We ran r2SCAN on V2RhIr3 (Cmmm) and found that its N(EF) is 0.63 per eV per atom.